Computed values

Na2Cu2F7 (Imma)
functional: r2SCAN meta-GGA
unit-cell volume (44 atoms): 530.6 Å³

indium monosulfide (InS) (P63/mmc, hexagonal)
functional: vdW-DF-C09
unit-cell volume: 209.5 Å³
number of atoms in the cell: 8
volume per atom: 26.19 Å³

Sc2Ni2Zn (Immm, orthorhombic)
functional: r2SCAN meta-GGA
unit-cell volume: 156.5 Å³
number of formula units Z: 2

InGaB2N4 (P3m1, trigonal)
functional: MACE-MPA-0 (machine-learned potential)
unit-cell volume: 75.05 Å³
number of formula units Z: 1
volume per atom: 9.381 Å³

KPbCuCl6 (C2)
functional: r2SCAN+rVV10
unit-cell volume: 511.4 Å³
number of atoms in the cell: 18
volume per atom: 28.41 Å³

orthorhombic osmium diboride (Pmmn, orthorhombic)
functional: r2SCAN, at 300 K with vibrations
unit-cell volume: 55.44 Å³
number of formula units Z: 2

Ba3Al2Sb4 (Pnma)
functional: r2SCAN+rVV10
unit-cell volume: 1243 Å³
number of formula units Z: 4
volume per atom: 34.53 Å³

KErSe2 (R-3m, rhombohedral)
functional: r2SCAN+rVV10
unit-cell volume (hexagonal axes, Z = 3): 334.4 Å³
volume per atom: 27.87 Å³

W2MoGeSi5 (Fmm2, orthorhombic)
functional: r2SCAN meta-GGA
unit-cell volume (36 atoms): 491.8 Å³
volume per atom: 13.66 Å³

Rb2TlTeS (P21/m, monoclinic)
functional: r2SCAN+rVV10
unit-cell volume: 358.4 Å³
number of formula units Z: 2

MgZrN2 (I-42d, tetragonal)
functional: r2SCAN meta-GGA
unit-cell volume: 228.8 Å³
number of formula units Z: 4
volume per atom: 14.30 Å³

ordered SnS1.5Se0.5 (P3m1, trigonal)
functional: PBE+D3(BJ)
unit-cell volume: 139.5 Å³
number of atoms in the cell: 6
volume per atom: 23.26 Å³

MoFe4 (Fmmm)
functional: r2SCAN meta-GGA
remark: doubtful
unit-cell volume (Z = 4): 247.7 Å³

CsCl-type IrAl
functional: DFT (PBEsol)
unit-cell volume: 26.80 Å³
number of formula units Z: 1
volume per atom: 13.40 Å³

NiAu2In4 (R-3m)
functional: r2SCAN+rVV10
unit-cell volume (hexagonal axes): 441.9 Å³
number of atoms in the cell: 21

Sr3PtAlIn2Sn2 (Amm2)
functional: r2SCAN-L
unit-cell volume: 487.4 Å³
number of atoms in the cell: 18
volume per atom: 27.08 Å³

RbBr2 (C2/m)
functional: HSE06 hybrid DFT
unit-cell volume: 530.3 Å³
number of atoms in the cell: 12
volume per atom: 44.19 Å³

NaCl-type hafnium monoxide
functional: DFT (PBEsol)
unit-cell volume: 91.57 Å³
number of atoms in the cell: 8

ordered Na0.8Li0.2F (Immm, orthorhombic)
functional: r2SCAN meta-GGA
unit-cell volume (20 atoms): 227.2 Å³

ScOs2Sb (Fm-3m, cubic)
functional: r2SCAN meta-GGA
unit-cell volume: 259.4 Å³
number of formula units Z: 4

PbCd2SeTe2 (P3m1, trigonal)
functional: rVV10
unit-cell volume: 176.7 Å³
number of formula units Z: 1
volume per atom: 29.45 Å³

HfSnTi2O8 (P2, monoclinic)
functional: PET-OMat-S (machine-learned potential)
unit-cell volume: 156.2 Å³
number of formula units Z: 1
volume per atom: 13.02 Å³

cubic strontium stannate
functional: optB88-vdW
unit-cell volume: 70.11 Å³
number of atoms in the cell: 5

MoSi2-type Zr2Pd (I4/mmm, tetragonal)
functional: r2SCAN meta-GGA
unit-cell volume (6 atoms): 120.2 Å³
volume per atom: 20.03 Å³